Calculated properties

## MgAsP (I2_12_12_1), 1 + 1 superlattice
hybrid DFT (HSE06) results
mean nearest-neighbour (NN) distance of phosphorus for a coordination number of 4: 2.451 Å